formula & space group & system & experiment & theory & remark & result \\
\hline
TiNbWCu & Pmmm & - & - & MACE-MPA-0 (machine-learned potential) & - & lowest zone-centre optic mode frequency (negative when imaginary) 103.5 cm⁻¹ \\
P$\bar{4}$m2 Si$_3$Ge(112) [diamond structure (110)]/Pnma GeSe(001) stack & - & - & - & r²SCAN+rVV10 & - & ideal work of separation (W$_{sep}$) 1.26 J/m2; shortest interatomic distance across the interface 2.34 Å; interface dipole potential step ΔV 0.70 eV \\
Pt5GeSb & P4/mmm & - & - & r²SCAN & - & ρ × λ (worst axis) 16.3 ×10⁻¹⁶ Ω m² \\
indium aluminum nitride (InAlN$_2$) & R3m & point defect Vac$_{N}$ (q = 0) (next to 4 In), simulation box of 32 atoms & Al0.5In0.5N (alloy, wurtzite, P63mc): optical gap 2.56 eV (film, sputtered on sapphire, degenerate n-type 10^20-10^21 cm-3, Burstein-Moss shifted) & r²SCAN & doubtful: the moment doesn't fit the electron count, so bands are partly filled on this k-mesh & calculated largest spacing between adjacent energy levels near the Fermi level 0.990 eV; calculated energy separation between the highest filled and lowest empty states 0.000 eV \\
barium nickel carbide (BaNiC$_2$) & Amm2 & - & - & r²SCAN + SOC & The undoped crystal's own electrons and holes change the coefficient by 10 μV/K or more up to 10¹⁸ per cm³ at 300 K, up to 10²⁰ at 600 K and up to 10²⁰ at 900 K, and the second set's often at heavier doping and lower temperature too. Those values, of which some even have their sign reversed, hang on the gap, and on giving electrons and holes the same relaxation time. r2SCAN usually makes a gap too narrow. HSE06 gives these bands a gap of 0.77 eV & intrinsic a-axis thermopower at 300 K -450 uV/K; intrinsic a-axis thermopower at 600 K -355 uV/K; intrinsic a-axis thermopower at 900 K -327 uV/K; Seebeck coefficient S$_b$ of the undoped material at 300 K -298 uV/K; Seebeck coefficient S$_b$ of the undoped material at 600 K -215 uV/K; Seebeck coefficient S$_b$ of the undoped material at 900 K -164 uV/K \\
LuYO$_2$(O$_2$) & Cm & point defect Cl$_{O}$, at (0.59, 0, 0.78), Wyckoff 2a & - & r²SCAN with HSE06 band edges & - & no. of unpaired electrons for defect charge +1 0.00; no. of unpaired electrons for defect charge 0 1; no. of unpaired electrons for defect charge -1 0.00 \\
Ni$_3$OF$_5$ & Pmn2$_1$ & - & - & r²SCAN+U shifted to the HSE06 gap & - & n(0) 1.69; optical dielectric constant 2.84; optical constant n at 589 nm 1.74; birefringence in the long-wavelength limit 0.054; Δn(589 nm) 0.065; ν$_d$ 13 \\
intermetallic IrAuSn$_4$ & P4/mmm & 119Sn Mössbauer parameters & - & r²SCAN & - & chemical isomer shift of tin relative to SnO$_2$ or CaSnO$_3$ 2.13 mm/s; quadrupole splitting (QS) at the Sn site 0.99 mm/s; principal component of the electric field gradient at the tin site 10.4 ×10²¹ V/m²; Sn quadrupolar asymmetry parameter η$_Q$ 0.97 \\
intermetallic YSc$_2$Ni$_2$ & Cmc2$_1$ & - & - & r²SCAN & metallic, and in good metals electrons carry most of the heat & bulk/shear modulus ratio 4.10; longitudinal sound velocity 4.68 km s⁻¹; transverse wave speed c$_T$ 2.01 km s⁻¹; average elastic wave velocity v$_m$ 2.27 km s⁻¹; Debye characteristic temperature 250 K; amorphous limit of the lattice thermal conductivity 0.66 W/m-K \\
I4/mcm TiSb$_2$(101)/I$\bar{4}$ Cu$_2$ZnSnS$_4$(100) stack & - & - & - & r²SCAN+rVV10 & this method failed a lab check: work of separation & ideal work of separation (W$_{sep}$) 1.15 J/m2 \\
Ca$_2$GeO$_4$ & Pnma & point defect Li$_{Ca}$, at (0, 0, 0), Wyckoff 4a & - & HSE & further charges may be stable & spectral width of the emission at T = 300 K (e⁻ capture, initial q = 0) 0.74 eV \\
K2TeO3 & P-3 & - & - & r²SCAN & - & highest polar LO phonon frequency 772 cm⁻¹ \\